| crystal | symmetry | method | remark | result |
|---|---|---|---|---|
| manganese monoselenide | No. 186 | r²SCAN+rVV10 | - | unit cell volume (4 atoms) 98.56 Å³ |
| Sr2MgOsO6 | Fm-3m | GGA-PBEsol | - | unit cell volume 486.4 Å³; number of formula units Z 4; volume per atom 12.16 Å³ |
| KSiO$_2$H | No. 63 | GGA-PBEsol | doubtful | unit cell volume 494.5 Å³; number of atoms in the cell 20 |
| Ti$_2$Al | No. 62 | EAM (force field) | doubtful: it relaxed to a cell whose proportions differ from the given one's by over 8% | unit cell volume 204.9 Å³; number of atoms in the cell 12 |
| RhPtCu$_2$Te$_8$ | No. 12 | GGA-PBEsol | - | unit cell volume (24 atoms) 569.7 Å³ |
| SrB$_4$N$_4$Te | No. 11 | r²SCAN+rVV10 | - | unit cell volume (20 atoms) 298.2 Å³ |
| TaCoGe | No. 216 | r²SCAN | - | unit cell volume (12 atoms) 181.7 Å³ |
| Sn3Se2I2 | C2/m | LDA | doubtful: it relaxed to a cell whose proportions differ from the given one's by over 8% | unit cell volume 451.7 Å³; number of atoms in the cell 14; volume per atom 32.26 Å³ |
| Y2InSn | Amm2 | PET-OMAD-S (machine-learned potential) | - | unit cell volume 214.6 Å³; number of atoms in the cell 8; volume per atom 26.83 Å³ |
| Cd$_2$Zn$_2$Se$_3$Te | No. 5 | PBE0 | - | unit cell volume 436.1 Å³; number of formula units Z 2; volume per atom 27.25 Å³ |
| LaSeO | No. 64 | vdW-DF | - | unit cell volume (24 atoms) 537.3 Å³ |
| Zn3P2S8 | P-4n2 | optB88-vdW | - | unit cell volume 559.3 Å³; number of atoms in the cell 26; volume per atom 21.51 Å³ |
| GaB$_4$As$_4$Sb | No. 44 | r²SCAN | - | unit cell volume 324.0 Å³; number of atoms in the cell 20 |
| SnZnSe$_2$ | No. 59 | optPBE-vdW | - | unit cell volume 221.9 Å³; number of atoms in the cell 8 |
| V$_5$PdPt$_4$ | No. 123 | r²SCAN | - | unit cell volume 142.1 Å³; number of formula units Z 1 |
| Cu2Al3 | P-3m1 | r²SCAN | - | unit cell volume 72.70 Å³; number of atoms in the cell 5 |
| ZnY$_2$O$_4$ | No. 227 | r²SCAN+D3(BJ) | - | unit cell volume (56 atoms) 787.8 Å³ |
| ScZr$_3$Cd$_4$ | No. 139 | r²SCAN | - | unit cell volume 691.2 Å³; number of atoms in the cell 32 |
| Pd$_2$Se$_3$ | No. 167 | r²SCAN | - | unit cell volume (hexagonal axes, 30 atoms) 612.9 Å³; volume per atom 20.43 Å³ |
| CuMnOSe | P4/nmm | r²SCAN | - | unit cell volume (8 atoms) 137.9 Å³ |
| SrMgAu | No. 62 | r²SCAN | - | unit cell volume (Z = 4) 315.4 Å³ |
| KTaSe$_3$ | No. 186 | r²SCAN+rVV10 | - | unit cell volume 276.2 Å³; number of atoms in the cell 10; volume per atom 27.62 Å³ |
| ZrMo$_6$S$_8$ | No. 1 | r²SCAN | - | unit cell volume 284.7 Å³; number of formula units Z 1 |
| Fe$_4$Cr$_2$O$_9$ | No. 9 | r²SCAN+U | - | unit cell volume (Z = 4) 599.4 Å³ |
| SnIn2GeP4 | Fmm2 | PET-OMAD-S (machine-learned potential) | - | unit cell volume 756.6 Å³; number of formula units Z 4 |
| YPb$_3$ | No. 221 | GGA-PBEsol | - | unit cell volume 111.1 Å³; number of atoms in the cell 4; volume per atom 27.77 Å³ |
| Pt3CdO6 | Cmmm | r²SCAN | - | unit cell volume (20 atoms) 234.8 Å³; volume per atom 11.74 Å³ |
| Ti$_5$Sn$_2$Si | No. 140 | GGA-PBE | - | unit cell volume 564.2 Å³; number of formula units Z 4 |
| PdIrGeSi | No. 99 | r²SCAN+SOC | - | unit cell volume (4 atoms) 59.67 Å³ |
| ScAl$_3$N$_4$ | No. 160 | GGA-PBEsol | - | unit cell volume (hexagonal axes) 273.3 Å³; number of formula units Z 3 |
| Cu$_3$InO$_3$ | No. 13 | r²SCAN | - | unit cell volume (Z = 10) 908.6 Å³ |
| YNi2Pt3 | P6/mmm | r²SCAN | - | unit cell volume (Z = 1) 97.14 Å³ |